Calculated properties

## tetragonal HfO2(101)/HfS2(0001) heterointerface
r²SCAN+rVV10 with HSE06 band edges results
valence offset (film less substrate): -0.715 eV
conduction offset (film less substrate): 3.74 eV